First-principles data

We ran r²SCAN on Ba6Y2Ga4O15 [P2/c] and found that its electron mass (at 5° from the normal to the bc plane) is 0.41 m_e, its electron mass (along b) is 0.53 m_e and its electron mass (at 5° from c) is 0.61 m_e.
We ran r²SCAN on orthorhombic terbium thulium magnesium sulfide (TbTmMgS4) [No. 74] and found that its electron mass (along a) is 0.45 m_e, its electron mass (along c) is 0.47 m_e and its electron mass (along b) is 0.48 m_e.
When orthorhombic calcium protactinium plutonium oxide (Ca2PaPuO8) [No. 65] is calculated with r²SCAN, the electron mass (along c) is 4.0 m_e, the electron mass (along b) is 14 m_e and the electron mass (along a) is 27 m_e.
We ran r2SCAN+rVV10 on monoclinic C4H6N4 [No. 15] and found that its electron mass (at 14° from [10−1]) is 1.9 m_e, its electron mass (at 4° from [101]) is 5.0 m_e and its electron mass (along b) is 7.1 m_e.
When rhombohedral potassium yttrium oxide (KYO2) [No. 166] is calculated with r²SCAN, the electron mass (in the ab plane) is 0.71 m_e and the electron mass (along c) is 0.69 m_e.
We ran r²SCAN on monoclinic La5O4F7 [No. 5] and found that its electron mass (along b) is 2.1 m_e and its electron mass (along c) is 23 m_e.
We ran r²SCAN on rhombohedral Ba3SrY2Sb2O12 [No. 146] and found that its electron mass (in the ab plane) is 0.46 m_e and its electron mass (along c) is 0.44 m_e.
We ran r2SCAN+rVV10 on monoclinic RbAuI2Br [No. 12] and found that its electron mass (along c) is 0.078 m_e and its electron mass (along b) is 0.20 m_e.
We ran r2SCAN+rVV10 on monoclinic CePI [No. 12] and found that its electron mass (along b) is 0.95 m_e, its electron mass (normal to the bc plane) is 2.1 m_e and its electron mass (along c) is 3.7 m_e.
We ran r2SCAN+rVV10 on Cs3KZn2Cl8 [P-3m1] and found that its electron mass (in the ab plane) is 0.44 m_e and its electron mass (along c) is 0.42 m_e.
When Cs4AlSbCl12 [P4/mmm] is calculated with r2SCAN+rVV10, the electron mass (in the ab plane) is 1.2 m_e and the electron mass (along c) is 2.8 m_e.
We ran r²SCAN on trigonal francium lithium tin fluoride (FrLiSnF6) [No. 149] and found that its electron mass (in the ab plane) is 0.65 m_e and its electron mass (along c) is 0.66 m_e.
When monoclinic UOIBr2 [No. 12] is calculated with r2SCAN+rVV10, the electron mass (along b) is 7.9 m_e.
We ran r²SCAN on CuCdPdO4 [Imma] and found that its electron mass (along c) is 0.36 m_e, its electron mass (along a) is 0.42 m_e and its electron mass (along b) is 0.71 m_e.
When triclinic C12H13N3O4S [No. 2] is calculated with r2SCAN+rVV10, the electron mass (at 3° from b) is 3.3 m_e and the electron mass (at 7° from the normal to the bc plane) is 15 m_e.
When tetragonal calcium manganese oxide (Ca3Mn2O6) [No. 139] is calculated with r2SCAN+U, the electron mass (in the ab plane) is 0.73 m_e.
When orthorhombic barium cuprate [No. 63] is calculated with r²SCAN, the electron mass (along c) is 4.0 m_e, the electron mass (along b) is 6.4 m_e and the electron mass (along a) is 8.8 m_e.
We ran r2SCAN+U on tetragonal magnesium cobalt manganese oxide (Mg6CoMnO8) [No. 123] and found that its electron mass (in the ab plane) is 46 m_e and its electron mass (along c) is 49 m_e.
We ran r2SCAN+rVV10 on orthorhombic potassium sodium copper bromide (KNa2CuBr4) [No. 63] and found that its electron mass (along a) is 0.30 m_e, its electron mass (along c) is 0.39 m_e and its electron mass (along b) is 0.39 m_e.
We ran r²SCAN on Ruddlesden–Popper K3Cd2F7 [No. 139] and found that its electron mass (in the ab plane) is 0.51 m_e and its electron mass (along c) is 0.62 m_e.
We ran r2SCAN+rVV10 on trigonal C6H6Br2 [No. 154] and found that its electron mass (along c) is 0.82 m_e.
We ran r2SCAN+rVV10 on triclinic C12H10Cl2N6O8 [No. 2] and found that its electron mass (along a) is 1.4 m_e.
We ran r2SCAN+U on Mn2GaO4 [P4122] and found that its electron mass (in the ab plane) is 2.7 m_e and its electron mass (along c) is 9.6 m_e.
We ran r2SCAN+rVV10 on monoclinic guanidinium hexafluorosilicate [No. 12] and found that its electron mass (at 6° from [10−1]) is 0.92 m_e, its electron mass (along b) is 0.95 m_e and its electron mass (at 25° from the normal to the ab plane) is 1.3 m_e.
When monoclinic sodium copper magnesium sulfide (NaCuMgS2) [No. 13] is calculated with r²SCAN, the electron mass (along b) is 0.59 m_e, the electron mass (at 3° from the normal to the bc plane) is 0.60 m_e and the electron mass (at 3° from c) is 0.64 m_e.
When rhombohedral radium plutonium chloride (RaPuCl6) [No. 148] is calculated with r2SCAN+rVV10, the electron mass (in the ab plane) is 46 m_e and the electron mass (along c) is 20 m_e.
When orthorhombic sodium copper uranium selenide (NaCuUSe3) [No. 63] is calculated with r²SCAN, the electron mass (along c) is 1.2 m_e, the electron mass (along a) is 4.3 m_e and the electron mass (along b) is 16 m_e.
When orthorhombic potassium magnesium gallium fluoride (KMgGaF6) [No. 74] is calculated with r²SCAN, the electron mass (along b) is 0.57 m_e, the electron mass (along a) is 0.59 m_e and the electron mass (along c) is 0.59 m_e.
We ran r²SCAN on trigonal AcGeRuO6 [No. 163] and found that its electron mass (in the ab plane) is 2.8 m_e and its electron mass (along c) is 29 m_e.
We ran r2SCAN+U on orthorhombic barium samarium nickel oxide (BaSm2NiO5) [No. 71] and found that its electron mass (along c) is 0.57 m_e, its electron mass (along b) is 0.91 m_e and its electron mass (along a) is 1.5 m_e.
We ran r²SCAN on Li4Pu3SbS8 [R-3m] and found that its electron mass (in the ab plane) is 5.9 m_e and its electron mass (along c) is 25 m_e.
When Rb5TaTl2As4 [Pnma] is calculated with r2SCAN+rVV10, the electron mass (along b) is 1.4 m_e, the electron mass (along c) is 4.6 m_e and the electron mass (along a) is 6.6 m_e.